At the HSE06 level, SrMg2Sb2 in I4/mmm shows a unit-cell volume (Z = 2) of 293.1 Å³.
According to r2SCAN, Ca3Ru in R-3m, rhombohedral has a unit-cell volume (hexagonal axes) of 1718 Å³ and a number of atoms in the cell of 48.
According to r2SCAN+U, WO2 in P2_12_12_1, orthorhombic has a unit-cell volume of 785.5 Å³, a number of atoms in the cell of 72 and a volume per atom of 10.91 Å³.
According to MACE-MPA-0 (machine-learned potential), Mn2Fe2Ni in Cm, monoclinic has a unit-cell volume of 110.6 Å³, a number of atoms in the cell of 10 and a volume per atom of 11.06 Å³.
According to r2SCAN, CaAu5Cd in I-4m2 has a unit-cell volume of 279.0 Å³ and a number of formula units Z of 2.
At the r2SCAN level, LuBiO2 in R-3m shows a unit-cell volume (hexagonal axes) of 210.1 Å³, a number of formula units Z of 3 and a volume per atom of 17.51 Å³.
At the PBEsol level, Si4GeSn3 in P3m1, trigonal shows a unit-cell volume of 203.7 Å³, a number of formula units Z of 1 and a volume per atom of 25.46 Å³.
According to r2SCAN+rVV10, Li2Y2S3 in R-3m, rhombohedral has a unit-cell volume (hexagonal axes, 21 atoms) of 388.5 Å³.
At the r2SCAN level, NiCuZn in C2/c shows a unit-cell volume (12 atoms) of 139.0 Å³.
At the r2SCAN level, La4Co2Zn2BC in I4/mmm, tetragonal shows a unit-cell volume (Z = 2) of 431.0 Å³.
According to PBEsol, D022 TaPd3 has a unit-cell volume of 119.4 Å³, a number of atoms in the cell of 8 and a volume per atom of 14.93 Å³.
According to PET-OMat-S (machine-learned potential), LaPtGe2Si in I4mm has a unit-cell volume of 198.1 Å³, a number of formula units Z of 2 and a volume per atom of 19.81 Å³.
At the B3PW91 level, GeSc2Te4 in I-4, tetragonal shows a unit-cell volume of 535.1 Å³, a number of atoms in the cell of 14 and a volume per atom of 38.22 Å³.
According to r2SCAN, WVSiGe3 in Amm2, orthorhombic has a unit-cell volume (12 atoms) of 172.3 Å³.
At the r2SCAN+U level, MgTi2VO6 in R3, rhombohedral shows a unit-cell volume (hexagonal axes) of 309.6 Å³, a number of atoms in the cell of 30 and a volume per atom of 10.32 Å³.
According to r2SCAN, CuSnO3 in P-1 has a unit-cell volume (Z = 2) of 117.0 Å³ and a volume per atom of 11.70 Å³.
According to r2SCAN, Rb3AcV2O8 in P-3m1 has a unit-cell volume of 269.6 Å³ and a number of atoms in the cell of 14.
At the LDA level, MgPbF4 in Pmn2_1, orthorhombic shows a unit-cell volume of 147.6 Å³, a number of formula units Z of 2 and a volume per atom of 12.30 Å³.
At the PBEsol level, Na2Ca2AsP in P-4m2, tetragonal shows a unit-cell volume (6 atoms) of 156.8 Å³.
At the PBEsol+U level, AlB2-type CaSi2 in P6/mmm shows a unit-cell volume (3 atoms) of 59.25 Å³.
According to SevenNet-0 (machine-learned potential), Pb2NbSnO6 in P4/mmm, tetragonal has a unit-cell volume of 140.5 Å³ and a number of atoms in the cell of 10.
At the LAK level, δ-AuSn shows a unit-cell volume (Z = 2) of 100.6 Å³.
At the r2SCAN level, LuPd3Au in P-1, triclinic shows a unit-cell volume of 170.3 Å³, a number of atoms in the cell of 10 and a volume per atom of 17.03 Å³.
At the RPBE level, Ni2AgSn2 in P3m1 shows a unit-cell volume (Z = 1) of 90.07 Å³.
At the r2SCAN level, LaRu3C in Pm-3m, cubic shows a unit-cell volume (5 atoms) of 74.65 Å³.
At the PW91 level, ZnTe in F-43m shows a unit-cell volume (Z = 4) of 233.8 Å³ and a volume per atom of 29.23 Å³.
At the r2SCAN-L level, RhAg3Pd2 in P4/mmm, tetragonal shows a unit-cell volume (Z = 1) of 97.19 Å³.
According to PBEsol, Al4NPAs2 in Amm2 has a unit-cell volume (16 atoms) of 296.1 Å³ and a volume per atom of 18.51 Å³.
At the AM05 level, Ti3NiSi4 in Pm, monoclinic shows a unit-cell volume of 109.1 Å³, a number of atoms in the cell of 8 and a volume per atom of 13.64 Å³.
According to r2SCAN, MgRuIrSn in F-43m, cubic has a unit-cell volume of 249.1 Å³ and a number of atoms in the cell of 16.
According to r2SCAN, Ti3CrC in P-4m2, tetragonal has a unit-cell volume of 1127 Å³, a number of atoms in the cell of 80 and a volume per atom of 14.09 Å³.
At the r2SCAN level, In2Sn2BiSb in Pm, monoclinic shows a unit-cell volume (Z = 1) of 180.9 Å³ and a volume per atom of 30.15 Å³.